CeLiBr5 (C2/c, no. 15) by r²SCAN+rVV10 → formation energy -1.68 eV per atom
diaspore (AlO2H) (Pnma, no. 62) by DFT (r2SCAN) → formation energy -2.50 eV per atom; vs lab value: formation enthalpy -2004.1 kJ/mol for Al2O2(OH)2 (diaspore, 298 K)
Ta3Se2 (I4/mmm, no. 139) by rev-vdW-DF2 → formation energy -0.50 eV per atom
HgZn3S3Se (Pm, no. 6) by vdW-DF3-opt2 → formation energy -0.64 eV per atom
Cd2Sc2O (P-3m1, no. 164) by r²SCAN+rVV10 → formation energy -1.40 eV per atom
AlCu8Ni3Mn4 (P4/mmm, no. 123) by DFT (r2SCAN) → formation energy -0.11 eV per atom
Cu4Pd15Fe (P4/mmm, no. 123) by DFT (r2SCAN) → formation energy -0.08 eV per atom
UK2GeTe4 (P2/m, no. 10) by r²SCAN+rVV10 → formation energy -0.91 eV per atom
MoSn3O6 (P6_322, no. 182) by r²SCAN+rVV10 → formation energy -1.65 eV per atom
ordered Zr0.875Ti0.125O2 (P1, no. 1) by HSEsol → formation energy -3.61 eV per atom
SnHfS4 (P2_1/m, no. 11) by r²SCAN+D3(BJ) → formation energy -1.21 eV per atom
Na9ScMo6O24 (R-3) by DFT (r2SCAN) → formation energy -2.31 eV per atom
Cu2Ru5Hf (P1, no. 1) by DFT (r2SCAN) → formation energy -0.14 eV per atom
AuLaSrSTe2 (Cmcm, no. 63) by hybrid DFT (HSE06) → formation energy -1.54 eV per atom
InAu3Mn (P2_1/m, no. 11) by SevenNet-0 (machine-learned potential) → formation energy -0.12 eV per atom
Sn2CuNi8In (P3m1, no. 156) by DFT (PBEsol) → formation energy -0.10 eV per atom
Al3NAs2 (P-3m1) by hybrid DFT (HSE06) → formation energy -0.19 eV per atom
Ru5Zr2ScSi2 (P4/mbm, no. 127) by DFT (r2SCAN) → formation energy -0.77 eV per atom
NiSrBa (P2_1/m, no. 11) by r²SCAN+rVV10 → formation energy 0.04 eV per atom
NbMo7 (P4/mmm) by DFT (r2SCAN) → formation energy -0.05 eV per atom
PbPt6Ta (Amm2, no. 38) by hybrid DFT (HSE06) (remark: doubtful: it includes the strain energy of another functional's geometry) → formation energy -0.53 eV per atom
Sc4SbS3 (Pmm2, no. 25) by r²SCAN+D3(BJ)-ATM → formation energy -1.85 eV per atom
α-quartz GeO2 by RPBE → formation energy -1.47 eV per atom; vs lab value: formation enthalpy -132.58 kcal/mol (hexagonal, 298 K, fluorine bomb calorimetry)
WVCa2O6 (P2_1/c, no. 14) by r²SCAN+U → formation energy -2.85 eV per atom